Calculated properties

Within vdW-DF3-opt2, Na3Cd2Cl7 (R-3m) is found to have a conventional cell volume (hexagonal axes) of 933.5 Å³ and a number of atoms in the cell of 36.
Sc7Al3 (Cmmm) was studied in r2SCAN meta-GGA, where its conventional cell volume equals 427.4 Å³ and its number of formula units Z equals 2.
Ba2DyCu3O7 (Pmmm) was studied in r2SCAN meta-GGA, where its conventional cell volume equals 171.7 Å³ and its number of atoms in the cell equals 13.
Within DFT (PBE), Cd4SbB3O10 (Cm) is found to have a conventional cell volume (36 atoms) of 461.1 Å³.
Na2Mo5O4N5 (P4/mmm) was studied in DFT (PBE), where its conventional cell volume equals 193.6 Å³, its number of atoms in the cell equals 16 and its volume per atom equals 12.10 Å³.
Within vdW-DF-cx, copper(II) selenide (CuSe) (P63mc) is found to have a conventional cell volume (Z = 2) of 82.85 Å³.
Within SevenNet-l3i5 (machine-learned potential), CoWP (Pnma) is found to have a conventional cell volume (12 atoms) of 147.5 Å³.
Sr2Au2ZnSi5 (Amm2) was studied in DFT-LDA, where its conventional cell volume (20 atoms) equals 379.0 Å³.
Within DFT-LDA, ordered AlAs0.5Sb0.5 (P3m1) is found to have a conventional cell volume of 307.8 Å³, a number of atoms in the cell of 12 and a volume per atom of 25.65 Å³.
anticotunnite magnesium silicide was studied in BEEF-vdW, where its conventional cell volume equals 236.0 Å³ and its number of atoms in the cell equals 12.
Within PET-OMAD-S (machine-learned potential), IrGeSe (P21) is found to have a conventional cell volume (12 atoms) of 212.5 Å³.
CdFeSc4O8 (F-43m) was studied in r²SCAN+U, where its conventional cell volume equals 704.5 Å³, its number of atoms in the cell equals 56 and its volume per atom equals 12.58 Å³.
rock-salt lutetium nitride was studied in PET-OMAD-S (machine-learned potential), where its conventional cell volume equals 101.5 Å³ and its number of formula units Z equals 4.
Within PET-MAD-S 1.6 (machine-learned potential), YGaAlN3 (Imm2) is found to have a conventional cell volume of 131.1 Å³ and a number of formula units Z of 2.
Sn5Ge3Si4 (P3m1) was studied in GFN1-xTB (tight binding), where its conventional cell volume (12 atoms) equals 325.5 Å³.
Within DFT (PBE), CaLaIn2 (I4/mmm) is found to have a conventional cell volume of 479.2 Å³, a number of formula units Z of 4 and a volume per atom of 29.95 Å³.
HfZrNbN3 (P21/m) was studied in MACE-MPA-0 (machine-learned potential), where its conventional cell volume (12 atoms) equals 141.0 Å³.
Within HSE06 hybrid DFT, Sr3In2As4 (C2/m) is found to have a conventional cell volume (18 atoms) of 550.6 Å³.
Within DFT-LDA, VCuSi (P4/nmm) is found to have a conventional cell volume (6 atoms) of 72.30 Å³.
Within LAK, Rb2PdCl3I (Amm2) is found to have a conventional cell volume (Z = 2) of 483.2 Å³.
CBrN (R3m) was studied in HSE06+D3, where its conventional cell volume (hexagonal axes, Z = 3) equals 215.2 Å³.
Ta5Pt (C2/m) was studied in EAM (force field), where its conventional cell volume (12 atoms) equals 214.0 Å³.
Within DFT (PBEsol), TiAlN2 (Pmma) is found to have a conventional cell volume of 83.65 Å³, a number of formula units Z of 2 and a volume per atom of 10.46 Å³.
Co3Ga2SnGe (C2/c) was studied in DFT (PBEsol) (remark: doubtful: it relaxed to a cell whose proportions differ from the given one's by over 8%), where its conventional cell volume (28 atoms) equals 386.0 Å³ and its volume per atom equals 13.78 Å³.